Compound	Space group	Theory	Result
Ga2Se2Te	I41md	PET-OMat-S (machine-learned potential)	unit-cell volume (Z = 4) 606.6 Å³
Cd6Zn2SSe7	P3m1	Stillinger-Weber (force field)	unit cell volume 415.6 Å³; number of formula units Z 1
Ac8(AsO3)7(AsO4)	Pm	r2SCAN	unit cell volume 624.0 Å³; number of atoms in the cell 41
IrGe2	C2/m	r2SCAN	unit cell volume (Z = 4) 197.3 Å³
Li2ZnSiS4	I-4	r2SCAN	unit cell volume (Z = 2) 309.6 Å³
Li2PtSb (lithium platinum antimonide)	F-43m	r2SCAN+rVV10	unit-cell volume 248.3 Å³; number of atoms in the cell 16
CsLuCl4	P2/c	PBE	cell volume 458.6 Å³; number of atoms in the cell 12
Sr-Au-Zn compound SrAuZn3	I4mm	HSE06	unit cell volume (Z = 2) 213.7 Å³
Cu2ZnSiTe4	P1	PET-MAD-S 1.6 (machine-learned potential)	unit cell volume (Z = 2) 426.7 Å³; volume per atom 26.67 Å³
LiCd2GaS4 (lithium cadmium gallium sulfide)	I-42m	r2SCAN+rVV10	unit cell volume 358.1 Å³; number of atoms in the cell 16; volume per atom 22.38 Å³
löllingite (FeAs2)	-	rev-vdW-DF2	volume of the conventional unit cell 92.86 Å³; number of formula units Z 2
C12H9Br2NO2S	P-1	r2SCAN+rVV10	cell volume V 625.3 Å³; number of atoms in the cell 54; volume per atom 11.58 Å³